We ran r2SCAN+rVV10 on Ba₅S₄Te (C2/m) (at 600 K) and found that its κ_L is 1.5 W/(m K), its isotope-pure lattice thermal conductivity (LTC) is 1.5 W/(m K), its polycrystalline lattice thermal conductivity (100 nm grain size) is 1.1 W/(m K), its lattice thermal diffusivity is 1.2 mm²/s, its volumetric heat capacity at constant volume is 1.19 MJ/(m³ K) and its heat-capacity-weighted mean anharmonic linewidth relative to frequency (%) is 6.8.

We ran DFT (r2SCAN) on Ge₃NiP₄ (I4̄2m) and found that its interband part of Im ε(ω) at a photon energy of 0.5 eV is 2.5, its interband part of Im ε(ω) at a photon energy of 0.75 eV is 3.9, its interband part of Im ε(ω) at a photon energy of 1 eV is 7.4, its interband part of Im ε(ω) at a photon energy of 1.25 eV is 12, its interband part of Im ε(ω) at a photon energy of 1.5 eV is 16 and its interband part of Im ε(ω) at a photon energy of 2 eV is 16.

When AcLaTl2SeS3 (Pm) is calculated with LAK, the hole eff. mass (directional harmonic avg.) is 0.464 m_0.

We ran PBEsol+D3(BJ) on Ga₂STe (P3m1) (P3m1 order with 17% unlike pairs) (remark: doubtful: it includes the strain energy of another functional's geometry) and found that its energy relative to the P63mc ordering is -0.511 meV atom⁻¹.

We ran r2SCAN+U on Fe3F8·2H2O (P-1) and found that its magnetization is 0.25 T.

We ran hybrid DFT (HSE06) on indium replacing aluminum (In_Al) in amorphous AlSiO (atomic ratio Al:Si:O = 25:12.5:62.5) (remark: this method missed its lab check; a learned potential made the glass; HSE06 spreads holes too much in silica; often inside a band) and found that its site-to-site standard deviation of the vertical transition level (-1 → -2) relative to the valence band maximum is 0.36 eV.

We ran DFT (r2SCAN) on La₄YMg₂ intermetallic (R3̄m) and found that its atomic volume is 33.5 A^3/atom.

We ran HSE06+D3 on the hafnium platinum sulfide Hf₂PtS₆ (P3̄m1) (+1% uniaxial strain along [11-20]) and found that its calculated band-gap energy is 1.53 eV.